First-principles data

[r²SCAN] Al4Mg3Ge2 (No. 189): Al 3p PDOS at EF (states/eV/Al atom) = 0.28, Ge 4s PDOS at EF (states/eV/Ge atom) = 0.069, Ge 4p PDOS at EF (states/eV/Ge atom) = 0.26
[r²SCAN] Ga3Ni2Sc (No. 191): Sc 3d PDOS at EF (states/eV/Sc atom) = 0.58, Ni 3d PDOS at EF (states/eV/Ni atom) = 0.49, Ga 4s PDOS at EF (states/eV/Ga atom) = 0.018, Ga 4p PDOS at EF (states/eV/Ga atom) = 0.24